crystal, space group, system, functional, result
Zn3Al2Te6, R3, -, "strained cells' levels (r²SCAN, without spin-orbit coupling)", electrons' deformation potential 2.0 eV
Rb4OBr2, I4/mmm, "temperature: 300, carriers: electrons, doping: 19", r2SCAN, "electrons' deformation potential 0.7 eV; electronic permittivity, as AMSET was given it 2.6"